Calculated properties

crystal, space group, functional, result
Fe2YBC, "Cmcm, orthorhombic", r2SCAN + SOC, magnetic anisotropy constant 1.32 MJ/m³; magnetic anisotropy energy 0.25 meV per magnetic atom
C22H12MnO8, "P-1, triclinic", r2SCAN + SOC, magnetic anisotropy constant 0.011 MJ/m³; magnetic anisotropy energy 0.027 meV per magnetic atom
LaCo2Al, P63/mmc, r2SCAN + SOC, magnetic anisotropy constant -1.16 MJ/m³; magnetic anisotropy energy -0.29 meV per magnetic atom; spin magnetisation 0.45 T
Pt12MnHf3, "P4/mmm, tetragonal", r2SCAN + SOC, magnetic anisotropy constant -0.47 MJ/m³; magnetic anisotropy energy -0.74 meV per magnetic atom; spin magnetisation 0.23 T
ordered Hf0.5Zr0.5Fe, "Fm-3m, cubic", r2SCAN + SOC, magnetic anisotropy constant 2.52 MJ/m³; magnetic anisotropy energy 0.50 meV per magnetic atom
CuPtPdNi, "I-4m2, tetragonal", r2SCAN + SOC, magnetic anisotropy constant -1.68 MJ/m³; magnetic anisotropy energy -0.55 meV per magnetic atom; spin magnetisation 0.35 T
Pd14FeMn, "P4/mmm, tetragonal", r2SCAN + SOC, magnetic anisotropy constant -0.47 MJ/m³; magnetic anisotropy energy -0.35 meV per magnetic atom; spin magnetisation 0.59 T
MnFe2B4, Immm, r2SCAN + SOC, magnetic anisotropy constant 0.70 MJ/m³; magnetic anisotropy energy 0.081 meV per magnetic atom
Ga2CoTeO8, "Cmmm, orthorhombic", r2SCAN + SOC, magnetic anisotropy constant 0.0094 MJ/m³; magnetic anisotropy energy 0.0071 meV per magnetic atom
Ga2Ir2CoCrTi2, "P-4m2, tetragonal", r2SCAN + SOC, magnetic anisotropy constant -2.08 MJ/m³; magnetic anisotropy energy -0.72 meV per magnetic atom; spin magnetisation 0.10 T
RhRuV2, "Amm2, orthorhombic", r2SCAN + SOC, magnetic anisotropy constant 0.092 MJ/m³
MoFeO4Cl, "P4/nmm, tetragonal", r2SCAN + SOC, magnetic anisotropy constant -0.95 MJ/m³; magnetic anisotropy energy -0.70 meV per magnetic atom